Formula & Space group & Method & Cell volume V [Å³] & Number of formula units Z \\
\hline
As2 Eu4 O1 & #139 & r2SCAN+rVV10 & 351.3 & 2 \\